We ran PBE on ordered TiGa₀.₅Al₀.₅ (space group Pmmm) and found that its volume of the conventional unit cell (4 atoms) is 64.05 Å³ and its volume per atom is 16.01 Å³.
When In2(CN2)3 (space group P321) is calculated with r²SCAN+rVV10, the volume of the conventional unit cell (44 atoms) is 608.5 Å³.
We ran PBEsol on LuAg₂ (space group I4/mmm) and found that its cell volume (6 atoms) is 117.2 Å³.
When V₂AlB₆ (space group C2/m) is calculated with PBE, the cell volume is 144.5 Å³ and the number of atoms in the cell is 18.